crystal & theory & unit cell volume [Å³] & number of atoms in the cell \\
\hline
anti-PbCl2-type dicesium selenide & rev-vdW-DF2 & 518.0 & 12 \\